DFT results

[PBEsol+DMFT] Zr2Ir2CoNiAl2 [P-4m2]: Sommerfeld coefficient = 23.808 mJ/(mol K²)
[PBEsol+DMFT] BaNiAuP [P4/nmm]: Sommerfeld coefficient = 7.548 mJ/(mol K²)
[r2SCAN] Y3Ru2Ge3 [Cmcm]: energy above the hull (EAH) = 5 meV per atom, cohesive energy per atom = 5.42 eV atom⁻¹, density of states at the Fermi level = 0.38 per eV per atom, unrenormalized Sommerfeld coefficient γ0 = 7.20 mJ/(mol K²), ρ_calc = 7.10 g cm⁻³
[r²SCAN+rVV10, harmonic, at constant volume] Cu2HgSnTe3S [Cm]: molar heat capacity at constant volume at 298 K (harmonic, r²SCAN) = 191.2 J/(mol K)
[r2SCAN] BaSc2Ni9 [R-3m]: energy above the hull (EAH) = 101 meV per atom, cohesive energy per atom = 4.51 eV atom⁻¹, density of states at the Fermi level = 0.85 per eV per atom, unrenormalized Sommerfeld coefficient γ0 = 23.9 mJ/(mol K²), ρ_calc = 7.51 g cm⁻³
[r2SCAN] Fe4NiIr5 [C2/m]: energy above the hull (EAH) = 62 meV per atom, cohesive energy per atom = 6.00 eV atom⁻¹, density of states at the Fermi level = 0.73 per eV per atom, unrenormalized Sommerfeld coefficient γ0 = 17.1 mJ/(mol K²), ρ_calc = 15.65 g cm⁻³, ΔEf with SOC = -0.111 eV atom⁻¹
[r²SCAN, harmonic] Sc5Pt26Te10 [I4]: upper-to-lower edge frequency ratio of the lowest phonon band gap (r2SCAN, 1 if no gap) = 1.11, zero-point energy (r2SCAN) = 24.7 meV per atom, S_vib(298 K, r2SCAN) = 1603 J/(mol K)
[r2SCAN] bulk Au3In: volume change vs. the unreacted elements = -6.77 %, heat of formation (ΔH_form) = -54.32 kJ/mol, energy relative to competing phases = 0.60 kJ/mol
[PBEsol+DMFT] NiAs-type TiS, ε_[1-100] = -2.4%, uniaxial: Sommerfeld coefficient = 3.238 mJ/(mol K²)
[r2SCAN] CaCoN3 [C2/m]: isochoric heat capacity CV at T = 50 K = 18.0 J/(mol K), isochoric heat capacity CV at T = 100 K = 43.5 J/(mol K), isochoric heat capacity CV at T = 200 K = 76.0 J/(mol K), isochoric heat capacity CV at T = 298 K = 92.5 J/(mol K), isochoric heat capacity CV at T = 600 K = 111.0 J/(mol K), isochoric heat capacity CV at T = 1000 K = 118.0 J/(mol K)
[PBEsol] TiWRu6 [P4/mmm]: wavenumber of the lowest-lying optical phonon at the Brillouin zone centre (negative if imaginary) = 115.4 1/cm, linear CTE α_avg (300 K) = 7.819 10⁻⁶/K, average Grüneisen parameter at 300 K = 2.429, isobaric heat capacity at 300 K = 198.96 J/(mol K), entropy at 298.15 K = 268.88 J/(mol K)
[r2SCAN] Co2Al5 [P63/mmc]: energy above the hull (EAH) = 0.0 meV per atom, cohesive energy per atom = 4.32 eV atom⁻¹, density of states at the Fermi level = 0.12 per eV per atom, unrenormalized Sommerfeld coefficient γ0 = 2.03 mJ/(mol K²), ρ_calc = 4.45 g cm⁻³; vs experiment: density = 4.329 g/cm³ (X-ray)
[r2SCAN] Zr4Co4Ge7 [I4/mmm]: energy above the hull (EAH) = 0.0 meV per atom, cohesive energy per atom = 5.15 eV atom⁻¹, density of states at the Fermi level = 0.44 per eV per atom, unrenormalized Sommerfeld coefficient γ0 = 15.5 mJ/(mol K²), ρ_calc = 8.11 g cm⁻³
[r²SCAN+rVV10] KBa4Bi3O [I4/mcm]: isochoric heat capacity CV at T = 50 K = 134.1 J/(mol K), isochoric heat capacity CV at T = 100 K = 185.4 J/(mol K), isochoric heat capacity CV at T = 200 K = 211.5 J/(mol K), isochoric heat capacity CV at T = 298 K = 218.7 J/(mol K), isochoric heat capacity CV at T = 600 K = 223.2 J/(mol K), isochoric heat capacity CV at T = 1000 K = 224.1 J/(mol K)
[a learned potential, harmonic, on a structure that the potential relaxed and DFT didn't] BSF7 [R3]: upper edge divided by lower edge of the lowest-frequency gap in the phonon spectrum computed with a machine-learning force field (1 without a gap) = 1.79, ZPE (MLIP) = 81.2 meV per atom, vibrational entropy at 298 K from a machine-learning potential = 220.5 J/(mol K)
[r2SCAN] LaAg2Zn [Fm-3m]: energy above the hull (EAH) = 146 meV per atom, cohesive energy per atom = 2.95 eV atom⁻¹, density of states at the Fermi level = 1.11 per eV per atom, unrenormalized Sommerfeld coefficient γ0 = 10.44 mJ/(mol K²), ρ_calc = 7.90 g cm⁻³